Simulation summary

| formula | symmetry | system | functional | remark | result |
|---|---|---|---|---|---|
| MgB2O4 | C2/c | electrons | HSE06 + SOC | - | Seebeck coefficient at 900 K (doping 1e+18 per cm³) -572 μV/K; Seebeck coefficient at 900 K (doping 1e+19 per cm³) -375 μV/K; Seebeck coefficient at 900 K (doping 1e+20 per cm³) -189 μV/K; Seebeck coefficient at 900 K (doping 1e+21 per cm³) -65 μV/K |
| holmium gold germanide HoAuGe | P6$_{3}$mc | electrons | r2SCAN + SOC | The undoped crystal's own electrons and holes change the coefficient by 10 μV/K or more up to 10²¹ per cm³ at 300 K, up to 10²¹ at 600 K and up to 10²¹ at 900 K, and the second set's often at heavier doping and lower temperature too. Those values hang on the overlap, and on giving electrons and holes the same relaxation time. r2SCAN can close a real gap. In the DFT code and without spin-orbit coupling, HSE06 gives these bands no gap | Seebeck coefficient at 900 K (doping 1e+18 per cm³) -21 μV/K; Seebeck coefficient at 900 K (doping 1e+19 per cm³) -22 μV/K; Seebeck coefficient at 900 K (doping 1e+20 per cm³) -33 μV/K; Seebeck coefficient at 900 K (doping 1e+21 per cm³) -89 μV/K |
| zinc tungsten oxide (ZnWO$_{4}$) | C2/c | holes | r2SCAN + SOC | - | Seebeck coefficient at 900 K (doping 1e+18 per cm³) 772 μV/K; Seebeck coefficient at 900 K (doping 1e+19 per cm³) 574 μV/K; Seebeck coefficient at 900 K (doping 1e+20 per cm³) 377 μV/K; Seebeck coefficient at 900 K (doping 1e+21 per cm³) 189 μV/K |
| Mg3ZnO4 | Cmmm | holes | HSE06 + SOC | - | Seebeck coefficient at 900 K (doping 1e+18 per cm³) 932 μV/K; Seebeck coefficient at 900 K (doping 1e+19 per cm³) 734 μV/K; Seebeck coefficient at 900 K (doping 1e+20 per cm³) 536 μV/K; Seebeck coefficient at 900 K (doping 1e+21 per cm³) 336 μV/K |
| yttrium copper scandium telluride YCu$_{2}$ScTe$_{4}$ | P2/m | electrons | r2SCAN + SOC | The undoped crystal's own electrons and holes change the coefficient by 10 μV/K or more up to 10¹⁸ per cm³ at 300 K, up to 10¹⁹ at 600 K and up to 10²⁰ at 900 K, and the second set's often at heavier doping and lower temperature too. Those values, of which some even have their sign reversed, hang on the gap, and on giving electrons and holes the same relaxation time. r2SCAN usually makes a gap too narrow. HSE06 gives these bands a gap of 0.49 eV | Seebeck coefficient at 900 K (doping 1e+18 per cm³) 42 μV/K; Seebeck coefficient at 900 K (doping 1e+19 per cm³) -18 μV/K; Seebeck coefficient at 900 K (doping 1e+20 per cm³) -186 μV/K; Seebeck coefficient at 900 K (doping 1e+21 per cm³) -130 μV/K |
| silver zinc gallium sulfide AgZn$_{2}$GaS$_{4}$ | I$\bar{4}$2m | electrons | HSE06 + SOC | - | Seebeck coefficient at 900 K (doping 1e+18 per cm³) -432 μV/K; Seebeck coefficient at 900 K (doping 1e+19 per cm³) -240 μV/K; Seebeck coefficient at 900 K (doping 1e+20 per cm³) -88 μV/K |
| calcium molybdenum oxide (CaMoO$_{4}$) | I4$_{1}$/amd | electrons | HSE06 + SOC | - | Seebeck coefficient at 900 K (doping 1e+18 per cm³) -659 μV/K; Seebeck coefficient at 900 K (doping 1e+19 per cm³) -461 μV/K; Seebeck coefficient at 900 K (doping 1e+20 per cm³) -267 μV/K; Seebeck coefficient at 900 K (doping 1e+21 per cm³) -99 μV/K |
| strontium calcium oxide SrCa$_{5}$O$_{6}$ | C2/m | holes | r2SCAN + SOC | - | Seebeck coefficient at 900 K (doping 1e+18 per cm³) 826 μV/K; Seebeck coefficient at 900 K (doping 1e+19 per cm³) 628 μV/K; Seebeck coefficient at 900 K (doping 1e+20 per cm³) 430 μV/K; Seebeck coefficient at 900 K (doping 1e+21 per cm³) 239 μV/K |
| Mg4Se3S | R3m | electrons | HSE06 + SOC | - | Seebeck coefficient at 900 K (doping 1e+18 per cm³) -449 μV/K; Seebeck coefficient at 900 K (doping 1e+19 per cm³) -256 μV/K; Seebeck coefficient at 900 K (doping 1e+20 per cm³) -106 μV/K |
| Ag$_{2}$O$_{4}$SiZn | Pc | holes | HSE06 + SOC | - | Seebeck coefficient at 900 K (doping 1e+18 per cm³) 854 μV/K; Seebeck coefficient at 900 K (doping 1e+19 per cm³) 656 μV/K; Seebeck coefficient at 900 K (doping 1e+20 per cm³) 458 μV/K; Seebeck coefficient at 900 K (doping 1e+21 per cm³) 259 μV/K |
| barium calcium bismuth arsenide BaCa$_{2}$BiAs | P4mm | holes | r2SCAN + SOC | - | Seebeck coefficient at 900 K (doping 1e+18 per cm³) 707 μV/K; Seebeck coefficient at 900 K (doping 1e+19 per cm³) 515 μV/K; Seebeck coefficient at 900 K (doping 1e+20 per cm³) 319 μV/K; Seebeck coefficient at 900 K (doping 1e+21 per cm³) 135 μV/K |
| AlCuSeTe | Cc | holes | r2SCAN + SOC | - | Seebeck coefficient at 900 K (doping 1e+18 per cm³) 692 μV/K; Seebeck coefficient at 900 K (doping 1e+19 per cm³) 494 μV/K; Seebeck coefficient at 900 K (doping 1e+20 per cm³) 307 μV/K; Seebeck coefficient at 900 K (doping 1e+21 per cm³) 156 μV/K |
| cadmium zinc selenide CdZnSe$_{2}$ | Cm | holes | HSE06 + SOC | - | Seebeck coefficient at 900 K (doping 1e+18 per cm³) 664 μV/K; Seebeck coefficient at 900 K (doping 1e+19 per cm³) 467 μV/K; Seebeck coefficient at 900 K (doping 1e+20 per cm³) 276 μV/K; Seebeck coefficient at 900 K (doping 1e+21 per cm³) 120 μV/K |
| Ge$_{5}$SeTe$_{4}$ | I4/mmm | electrons | r2SCAN + SOC | The undoped crystal's own electrons and holes change the coefficient by 10 μV/K or more up to 10¹⁹ per cm³ at 300 K, up to 10²⁰ at 600 K and up to 10²⁰ at 900 K, and the second set's often at heavier doping and lower temperature too. Those values, of which some even have their sign reversed, hang on the gap, and on giving electrons and holes the same relaxation time. r2SCAN usually makes a gap too narrow. HSE06 gives these bands a gap of 0.25 eV | Seebeck coefficient at 900 K (doping 1e+18 per cm³) 77 μV/K; Seebeck coefficient at 900 K (doping 1e+20 per cm³) -92 μV/K; Seebeck coefficient at 900 K (doping 1e+21 per cm³) -146 μV/K |
| NaIn | Fd-3m | electrons | r2SCAN + SOC | The undoped crystal's own electrons and holes change the coefficient by 10 μV/K or more up to 10²¹ per cm³ at 300 K, up to 10²¹ at 600 K and up to 10²¹ at 900 K, and the second set's often at heavier doping and lower temperature too. Those values hang on the overlap, and on giving electrons and holes the same relaxation time. r2SCAN can close a real gap. HSE06 gives these bands no gap | Seebeck coefficient at 900 K (doping 1e+18 per cm³) -33 μV/K; Seebeck coefficient at 900 K (doping 1e+19 per cm³) -33 μV/K; Seebeck coefficient at 900 K (doping 1e+20 per cm³) -36 μV/K; Seebeck coefficient at 900 K (doping 1e+21 per cm³) -52 μV/K |
| β-moly disilicide | P6$_{2}$22 | holes | HSE06 + SOC | - | Seebeck coefficient at 900 K (doping 1e+18 per cm³) 84 μV/K; Seebeck coefficient at 900 K (doping 1e+19 per cm³) 312 μV/K; Seebeck coefficient at 900 K (doping 1e+20 per cm³) 260 μV/K; Seebeck coefficient at 900 K (doping 1e+21 per cm³) 111 μV/K |
| Ag$_{2}$HgS$_{4}$Si | Pmn2$_{1}$ | electrons | HSE06 + SOC | - | Seebeck coefficient at 900 K (doping 1e+18 per cm³) -451 μV/K; Seebeck coefficient at 900 K (doping 1e+19 per cm³) -258 μV/K; Seebeck coefficient at 900 K (doping 1e+20 per cm³) -102 μV/K |
| yttrium zinc titanium oxide Y$_{2}$ZnTiO$_{6}$ | P2$_{1}$/c | electrons | HSE06 + SOC | - | Seebeck coefficient at 900 K (doping 1e+18 per cm³) -765 μV/K; Seebeck coefficient at 900 K (doping 1e+19 per cm³) -566 μV/K; Seebeck coefficient at 900 K (doping 1e+20 per cm³) -370 μV/K; Seebeck coefficient at 900 K (doping 1e+21 per cm³) -188 μV/K |
| hexagonal rubidium trifluorozincate | - | electrons | r2SCAN + SOC | - | Seebeck coefficient at 900 K (doping 1e+18 per cm³) -540 μV/K; Seebeck coefficient at 900 K (doping 1e+19 per cm³) -343 μV/K; Seebeck coefficient at 900 K (doping 1e+20 per cm³) -162 μV/K |
| thallium samarium selenide TlSmSe$_{2}$ | R$\bar{3}$m | electrons | hybrid DFT (HSE06) | - | Seebeck coefficient at 900 K (doping 1e+18 per cm³) -741 μV/K; Seebeck coefficient at 900 K (doping 1e+19 per cm³) -542 μV/K; Seebeck coefficient at 900 K (doping 1e+20 per cm³) -345 μV/K; Seebeck coefficient at 900 K (doping 1e+21 per cm³) -156 μV/K |
| magnesium tantalum sulfide MgTa$_{2}$S$_{4}$ | Imm2 | holes | HSE06 + SOC | - | Seebeck coefficient at 900 K (doping 1e+18 per cm³) -13 μV/K; Seebeck coefficient at 900 K (doping 1e+19 per cm³) 233 μV/K; Seebeck coefficient at 900 K (doping 1e+20 per cm³) 205 μV/K; Seebeck coefficient at 900 K (doping 1e+21 per cm³) 83 μV/K |
| low-cristobalite AlPO4 | C2221 | holes | HSE06 + SOC | - | Seebeck coefficient at 900 K (doping 1e+18 per cm³) 831 μV/K; Seebeck coefficient at 900 K (doping 1e+19 per cm³) 633 μV/K; Seebeck coefficient at 900 K (doping 1e+20 per cm³) 435 μV/K; Seebeck coefficient at 900 K (doping 1e+21 per cm³) 243 μV/K |
| β-N$_{2}$SZr$_{2}$ | - | holes | HSE06 + SOC | - | Seebeck coefficient at 900 K (doping 1e+18 per cm³) 534 μV/K; Seebeck coefficient at 900 K (doping 1e+19 per cm³) 338 μV/K; Seebeck coefficient at 900 K (doping 1e+20 per cm³) 153 μV/K |
| mercuric tellurite (HgTeO$_{3}$) | P$\bar{1}$ | electrons | r2SCAN + SOC | - | Seebeck coefficient at 900 K (doping 1e+18 per cm³) -712 μV/K; Seebeck coefficient at 900 K (doping 1e+19 per cm³) -514 μV/K; Seebeck coefficient at 900 K (doping 1e+20 per cm³) -318 μV/K; Seebeck coefficient at 900 K (doping 1e+21 per cm³) -132 μV/K |
| magnesium indium aluminum sulfide MgInAlS$_{4}$ | I$\bar{4}$ | holes | r2SCAN + SOC | - | Seebeck coefficient at 900 K (doping 1e+18 per cm³) 838 μV/K; Seebeck coefficient at 900 K (doping 1e+19 per cm³) 639 μV/K; Seebeck coefficient at 900 K (doping 1e+20 per cm³) 441 μV/K; Seebeck coefficient at 900 K (doping 1e+21 per cm³) 243 μV/K |
| rubidium permanganate (RbMnO$_{4}$) | Pnma | holes | r2SCAN + SOC | The holes are so heavy that they may hop rather than move in bands, which the calculation assumes | Seebeck coefficient at 900 K (doping 1e+18 per cm³) 878 μV/K; Seebeck coefficient at 900 K (doping 1e+19 per cm³) 680 μV/K; Seebeck coefficient at 900 K (doping 1e+20 per cm³) 481 μV/K; Seebeck coefficient at 900 K (doping 1e+21 per cm³) 284 μV/K |
| N$_{7}$P$_{3}$Sc$_{2}$ | P$\bar{4}$2$_{1}$m | holes | HSE06 + SOC | - | Seebeck coefficient at 900 K (doping 1e+18 per cm³) 796 μV/K; Seebeck coefficient at 900 K (doping 1e+19 per cm³) 598 μV/K; Seebeck coefficient at 900 K (doping 1e+20 per cm³) 400 μV/K; Seebeck coefficient at 900 K (doping 1e+21 per cm³) 209 μV/K |
| BaCaMgSb₂ | Cmc2₁ | holes in the valence band | HSE06 + SOC | - | Seebeck coefficient at 900 K (doping 1e+18 per cm³) 252 μV/K; Seebeck coefficient at 900 K (doping 1e+19 per cm³) 321 μV/K; Seebeck coefficient at 900 K (doping 1e+20 per cm³) 159 μV/K |
| HgAl2Se4 | Fd-3m | electrons | r2SCAN + SOC | - | Seebeck coefficient at 900 K (doping 1e+18 per cm³) -312 μV/K; Seebeck coefficient at 900 K (doping 1e+19 per cm³) -152 μV/K |
| β-trilithium arsenate | - | holes | HSE06 + SOC | - | Seebeck coefficient at 900 K (doping 1e+18 per cm³) 894 μV/K; Seebeck coefficient at 900 K (doping 1e+19 per cm³) 696 μV/K; Seebeck coefficient at 900 K (doping 1e+20 per cm³) 498 μV/K; Seebeck coefficient at 900 K (doping 1e+21 per cm³) 302 μV/K |
| o-B$_{12}$C$_{2}$Mg | - | holes | r2SCAN + SOC | - | Seebeck coefficient at 900 K (doping 1e+18 per cm³) 752 μV/K; Seebeck coefficient at 900 K (doping 1e+19 per cm³) 554 μV/K; Seebeck coefficient at 900 K (doping 1e+20 per cm³) 361 μV/K; Seebeck coefficient at 900 K (doping 1e+21 per cm³) 195 μV/K |
| AgAl$_{3}$As$_{2}$Te$_{2}$ | P$\bar{4}$m2 | electrons | r2SCAN + SOC | The undoped crystal's own electrons and holes change the coefficient by 10 μV/K or more up to 10¹⁸ per cm³ at 900 K, and the second set's often at heavier doping and lower temperature too. Those values hang on the gap, and on giving electrons and holes the same relaxation time. r2SCAN usually makes a gap too narrow. HSE06 gives these bands a gap of 1.46 eV | Seebeck coefficient at 900 K (doping 1e+18 per cm³) -559 μV/K; Seebeck coefficient at 900 K (doping 1e+19 per cm³) -381 μV/K; Seebeck coefficient at 900 K (doping 1e+20 per cm³) -203 μV/K; Seebeck coefficient at 900 K (doping 1e+21 per cm³) -115 μV/K |